Calculated properties

* rhombohedral NiCdC2O6 (space group R-3): DFT-HSE06 lowest optical phonon at the zone centre (negative if imaginary) 137.5 cm⁻¹
* tetragonal GaPdSc2 (space group P4/mmm): DFT-r2SCAN field gradient's asymmetry (Ga) 0.00, quadrupole coupling size (Ga) 3.25 MHz, highest NQR line (Ga) 1.63 MHz
* hexagonal IrZr3Hf3Sb2 (space group P-62m): DFT-r2SCAN permittivity at 633 nm (ε1) 1.7, permittivity at 633 nm (ε2) 22
* triclinic C26H24Cl2CoN8O10S2 (space group P-1): r²SCAN+rVV10 calculated least direct gap 1.65 eV
* SrMgBiH (space group P4/nmm): DFT-HSE06 calculated band gap 0.89 eV
* LaPtSbO6 (space group P312), (11-20) surface, 10.5 Å film: DFT-r2SCAN surface electron affinity 5.09 eV
* rhombohedral Hg2CdS2Se (space group R3m): r²SCAN-L formation energy -0.34 eV per atom
* orthorhombic GaTa2Zr (space group Cmcm): DFT-r2SCAN elastic constant (C44) 65.7 GPa, elastic constant (C55) 92.3 GPa, elastic constant (C66) 53.0 GPa
* γ-InSe, +2.4% equibiaxial strain in (10-10): DFT (LDA) calculated band gap 0.25 eV [lab value: unstrained InSe (γ, R3m): band gap 1.25 eV (single crystal, 298 K, PL peak energy, exfoliated multilayer flake about 20 nm thick, photoluminescence)]
* orthorhombic In2Ba5As6 (space group Pbam): r²SCAN+rVV10 hole mass (along c) 0.27 m_e, hole mass (along b) 1.0 m_e, hole mass (along a) 15 m_e
* tetragonal V3B2 (space group P4/mbm), Cu at infinite dilution: DFT-r2SCAN (remark: it replaces V; with a chemical potential of -0.31 eV for the replaced atom) heat of solution from its element 1.20 eV
* tetragonal Mg3Y2Sr (space group P4/mmm): DFT-r2SCAN mean Bader charge (Sr) 1.13 e, mean Bader charge (Y) 0.97 e, mean Bader charge (Mg) -1.02 e
* trigonal Ca2SrP2 (space group P-3m1), strontium-on-calcium antisite defect, under the most favorable growth conditions for the defect: r²SCAN+rVV10 with HSE06 band edges formation energy with Fermi level in mid gap 0.14 eV
* monoclinic Ag2BaGeSe3S (space group Cm): r²SCAN+rVV10 energy above hull 8 meV/atom, cohesive energy 3.83 eV/atom, density 5.65 g/cm³
* tetragonal ZnGeP2 (space group P-4m2), +1% equibiaxial strain in (001): DFT (LDA) energy relative to the unstrained cell 1.613 meV/atom, mean in-plane stress, positive in tension 1.340 GPa
* zinc-blende SiGe, antimony at the silicon position complexed with a hydrogen interstitial defect, atomically ordered alloy: DFT-r2SCAN (remark: Sb_Si–H_i(0) can rearrange into a lower defect; Sb_Si–H_i can rearrange into a lower defect) binding energy (positive if they attract) (Sb_Si(+1) + H_i(-1) → Sb_Si–H_i(0)) 0.39 eV
* Mn2TiSi (space group Fm-3m): DFT-r2SCAN electrons per atom (filled shells, Mn 3d) 6.0, band centre from the Fermi level (filled shells, Mn 3d) -2.09 eV, electrons per atom (filled shells, Ti 3d) 3.1, band centre from the Fermi level (filled shells, Ti 3d) -2.29 eV, electrons per atom (filled shells, Si 3p) 3.1, band centre from the Fermi level (filled shells, Si 3p) -4.35 eV
* orthorhombic NiNbSi (space group Cmcm), (110)-oriented surface: DFT-r2SCAN surface energy 2.61 J/m²
* monoclinic In3Ni7 (space group C2/m): DFT-r2SCAN formation energy -0.04 eV per atom
* orthorhombic Zn4CdO5 (space group Immm), under uniaxial strain of +4.5% in the [010] direction: DFT-r2SCAN longest distance from Cd to its first shell of neighbours 2.317 Å, mean transverse strain -1.391 %
* Sc4GaTeSe2 (space group P2/m): DFT-r2SCAN elastic constant (C44) 56.8 GPa, elastic constant (C55) 54.6 GPa, elastic constant (C66) 47.3 GPa, elastic constant (C15) -12.1 GPa, elastic constant (C25) 16.6 GPa, elastic constant (C35) 5.1 GPa
* CdZn4Se4S (space group Imm2), Al on Zn's site, site 4d at 0 0.4 0.02: DD-RSH-CAM transition level above valence band (+1/0) 2.88 eV, transition level below conduction band (+1/0) 0.02 eV
* zinc-blende AlP (space group F-43m), geometry: r2SCAN: G0W0 and the Wannier-Mott model, for the lowest exciton, which may be dark or indirect (remark: estimated for the indirect exciton, with the direct one at 4.43 eV, and with the binding by the Wannier–Mott model) calculated optical gap 2.62 eV [lab value: band gap 2.52 eV]
* orthorhombic HfInMnS3 (space group Cmcm), T = 300 K: DFT-r2SCAN cubic forces at classical thermal displacements percent of harmonic 21, four phonon percent of heat carrying phonons scattering 26, tunnelling percent of conductivity 17
* KN5 (space group Pnma): DFT-r2SCAN mean Bader charge (K) 0.89 e, mean Bader charge (N) -0.18 e
* tetragonal Rh2MnHf (space group P4/mmm): DFT-r2SCAN net magnetic moment 0.00 μB per atom
* monoclinic CsH2N (space group Cm), +2% equibiaxial strain in (100): PET-MAD-S 1.6 (machine-learned potential) (remark: doubtful: it relaxed to a cell whose proportions differ from the given one's by over 8%) lowest optical phonon at the zone centre (negative if imaginary) 27.04 cm⁻¹
* monoclinic CaAsN (space group P2_1/m): DFT-r2SCAN (remark: metallic, and in good metals electrons carry most of the heat) bulk over shear modulus 1.84, longitudinal sound speed 5.46 km/s, transverse sound speed 3.06 km/s, mean sound speed 3.41 km/s, Debye temperature 385 K, minimum lattice thermal conductivity 0.93 W/(m K)
* rhombohedral Cd2HgO3 (space group R-3m), electron carriers: r²SCAN with spin–orbit coupling (remark: The undoped crystal's own electrons and holes change the coefficient by 10 μV/K or more up to 10¹⁸ per cm³ at 600 K and up to 10¹⁹ at 900 K, and the second set's often at heavier doping and lower temperature too. Those values hang on the gap, and on giving electrons and holes the same relaxation time. r2SCAN usually makes a gap too narrow. HSE06 gives these bands a gap of 1.35 eV) Seebeck coefficient at 600 K (doping 1e+18 per cm³) -268 μV/K, Seebeck coefficient at 600 K (doping 1e+19 per cm³) -193 μV/K, Seebeck coefficient at 600 K (doping 1e+20 per cm³) -64 μV/K
* trigonal HgBiNaF6 (space group P3): r²SCAN with spin–orbit coupling valence spin splitting 0.00 meV, conduction spin splitting 240 meV
* tetragonal SnNi2Er2 (space group P4/mbm): DFT-r2SCAN formation energy -0.62 eV per atom
* orthorhombic Mg2GeSe4 (space group Pnma), hydrogen interstitial defect: r²SCAN with HSE06 band edges zero phonon line (hole capture at charge -1) 1.50 eV, relaxation energy (hole capture at charge -1) 0.52 eV, mean phonon energy (hole capture at charge -1) 43 meV, lower bound on the Huang Rhys factor (hole capture at charge -1) 12.0, classical barrier to nonradiative capture (hole capture at charge -1) 0.45 eV, emission peak if radiative (hole capture at charge -1) 0.97 eV